RhNiFeV (space group Pmmm) by r²SCAN -> d ln μ/d ln V of the magnetic moment μ 1.38, bulk modulus 201 GPa
Mn₃O₅ (space group P1̄) by r²SCAN+U -> d ln μ/d ln V of the magnetic moment μ 0.28, bulk modulus 153 GPa
V10Co (space group C2/m) by r²SCAN -> d ln μ/d ln V of the magnetic moment μ 11.5, bulk modulus 180 GPa
MnAgAuZn (space group F-43m) by r²SCAN -> d ln μ/d ln V of the magnetic moment μ 0.29, bulk modulus 116 GPa
Pd₂Ni₆Fe (space group C2/m) by r²SCAN -> d ln μ/d ln V of the magnetic moment μ 0.52, bulk modulus 202 GPa
CoCrMo (space group Imma) by r²SCAN -> d ln μ/d ln V of the magnetic moment μ 7.77, bulk modulus 222 GPa
IrCoBaAs₂ (space group I4̄m2) by r²SCAN -> d ln μ/d ln V of the magnetic moment μ 1.43, bulk modulus 76.1 GPa
MnWP₂ (space group P6₃/mmc) by r²SCAN -> d ln μ/d ln V of the magnetic moment μ 2.01, bulk modulus 146 GPa
Th6Mn23-type Fe₂₃Y₆ by r²SCAN -> d ln μ/d ln V of the magnetic moment μ 0.58, bulk modulus 117 GPa
CrTe5 (space group P2/m) by r²SCAN+rVV10 -> d ln μ/d ln V of the magnetic moment μ 0.54, bulk modulus 38.1 GPa
Bi₃Ca₁₀Sb₃ (space group P6̄2m) by r²SCAN+rVV10 -> d ln μ/d ln V of the magnetic moment μ -0.22, bulk modulus 36.9 GPa
AuCo₆Y₁₂ (space group Im3̄) by r²SCAN -> d ln μ/d ln V of the magnetic moment μ 3.69, bulk modulus 51.1 GPa
Pt₈Rh₂Cr (space group C2/m) by r²SCAN -> d ln μ/d ln V of the magnetic moment μ 3.85, bulk modulus 243 GPa
Ni₉Co₇ (space group Pm3̄m) by r²SCAN -> d ln μ/d ln V of the magnetic moment μ 0.34, bulk modulus 191 GPa
La6PdAg2 (space group Amm2) by r²SCAN -> d ln μ/d ln V of the magnetic moment μ 5.95
Ni₂Ce₃B₂N₃ (space group I4/mmm) by r²SCAN -> d ln μ/d ln V of the magnetic moment μ 2.81, bulk modulus 157 GPa
Sc8Al (space group I4/mmm) by r²SCAN -> d ln μ/d ln V of the magnetic moment μ 0.97, bulk modulus 59.3 GPa
CrVZr (space group Imma) by r²SCAN -> d ln μ/d ln V of the magnetic moment μ 3.88, bulk modulus 99.9 GPa
Mn₃As₂ (space group C2/m) by r²SCAN -> d ln μ/d ln V of the magnetic moment μ 0.53, bulk modulus 65.0 GPa
Nb2V3As2 (space group C2/m) by r²SCAN -> d ln μ/d ln V of the magnetic moment μ 12.1, bulk modulus 184 GPa
ZrTi2Bi (space group Cmcm) by r²SCAN -> d ln μ/d ln V of the magnetic moment μ 1.53, bulk modulus 106 GPa